{"compound": "triclinic FrRuCl₄F₂", "space_group": "P1̄", "method": "PBEsol+SOC", "remark": "not the ground state", "total spin moment per formula unit [μB]": 2.97}